Calculated properties

* cubic BaCu$_{4}$Sb$_{12}$ (Im$\bar{3}$): a learned potential, Reuss's bound at 300 K, on a structure that the potential relaxed and DFT didn't MLFF Reuss bound on the bulk modulus at T = 300 K 63.2 GPa